Computed values

* CsCuCdS2 [Cmme]: HSE06 volume of the conventional unit cell 561.2 Å³, number of formula units Z 4, volume per atom 28.06 Å³
* CuHg2InS4 [#8]: MACE-MPA-0 (machine-learned potential) volume of the conventional unit cell (Z = 2) 389.9 Å³, volume per atom 24.37 Å³
* Mn5Fe4Rh [#123]: optPBE-vdW volume of the conventional unit cell 117.3 Å³, number of atoms in the cell 10
* In8W7Se15S7 [#143]: r2SCAN volume of the conventional unit cell (Z = 1) 976.1 Å³
* Sc2Te2Se [#71]: MACE-MPA-0 (machine-learned potential) volume of the conventional unit cell (Z = 2) 282.8 Å³
* gamma′-TiCo3: r2SCAN volume of the conventional unit cell (4 atoms) 46.16 Å³
* GaSe [#187]: PBE+D3 volume of the conventional unit cell (Z = 4) 202.0 Å³
* YAgAl [#187]: MACE-MPA-0 (machine-learned potential) volume of the conventional unit cell 131.8 Å³, number of atoms in the cell 6
* Zn2SnSiBiAs3 [P1]: HSE06 volume of the conventional unit cell 204.4 Å³, number of atoms in the cell 8, volume per atom 25.55 Å³
* Na3Y3PaSe8 [#166]: r2SCAN+rVV10 volume of the conventional unit cell (hexagonal axes, Z = 3) 1215 Å³
* MgHg2Hf3Ti3Ag3 [#35]: MACE-MPA-0 (machine-learned potential) volume of the conventional unit cell (Z = 2) 470.1 Å³, volume per atom 19.59 Å³
* Mn2Ni4Zn3 [#12]: MACE-MPA-0 (machine-learned potential) volume of the conventional unit cell 222.0 Å³, number of formula units Z 2
* ZnAl2O4 [#111]: PBEsol volume of the conventional unit cell (7 atoms) 81.91 Å³
* antiperovskite La3SnC: r2SCAN+rVV10 volume of the conventional unit cell 140.7 Å³, number of formula units Z 1, volume per atom 28.13 Å³
* Pd2BeAl [#123]: r2SCAN volume of the conventional unit cell (Z = 1) 50.92 Å³
* Cs2MoF5 [#123]: HISS (remark: not the ground state) volume of the conventional unit cell 187.4 Å³, number of formula units Z 1, volume per atom 23.43 Å³
* rock-salt ZrC: PBEsol volume of the conventional unit cell (Z = 4) 101.8 Å³, volume per atom 12.72 Å³
* InAl3P4 [#139]: r2SCAN volume of the conventional unit cell 277.2 Å³, number of formula units Z 2
* MgCd2Zn5Te8 [#156]: PBE volume of the conventional unit cell 504.7 Å³, number of formula units Z 1, volume per atom 31.54 Å³
* Sr3O2 [#129]: r2SCAN volume of the conventional unit cell 1874 Å³, number of formula units Z 16
* CoGaSb2 [#19]: r2SCAN+rVV10 volume of the conventional unit cell 344.5 Å³, number of atoms in the cell 16, volume per atom 21.53 Å³
* HgAs2O6 [#162]: r2SCAN+rVV10 volume of the conventional unit cell (Z = 1) 102.5 Å³
* KPuVO5 [#15]: r2SCAN volume of the conventional unit cell 526.1 Å³, number of atoms in the cell 32
* Ca2MnAl3 [#166]: r2SCAN volume of the conventional unit cell (hexagonal axes, Z = 3) 377.3 Å³, volume per atom 20.96 Å³
* Sr3Bi2Se6 [R-3m]: MACE-MPA-0+D3(BJ) (machine-learned potential) volume of the conventional unit cell (hexagonal axes, Z = 3) 968.6 Å³, volume per atom 29.35 Å³
* IrB [#63]: LDA volume of the conventional unit cell (Z = 4) 81.27 Å³
* ZnGeN2 [#156]: PBEsol volume of the conventional unit cell (Z = 1) 46.20 Å³, volume per atom 11.55 Å³
* Ba2LaCoO6 [#225]: MACE-MPA-0 (machine-learned potential) volume of the conventional unit cell 601.3 Å³, number of atoms in the cell 40, volume per atom 15.03 Å³
* Cu2HfP2 [P-3m1]: PET-OMAD-S (machine-learned potential) volume of the conventional unit cell 74.29 Å³, number of formula units Z 1
* MgZnZr4O10 [#38]: rigid-ion Morse (force field) volume of the conventional unit cell 440.7 Å³, number of atoms in the cell 32
* Pd12SnBi3 [#123]: r2SCAN volume of the conventional unit cell (16 atoms) 271.4 Å³, volume per atom 16.96 Å³
* Hg5Se2Te3 [#119]: Stillinger-Weber (force field) volume of the conventional unit cell 628.1 Å³, number of formula units Z 2, volume per atom 31.41 Å³